Simulation summary

Within HSE, Cu3Nb2O8 [P-1] is found to have a magnetic moment of 0.00 μB/formula unit.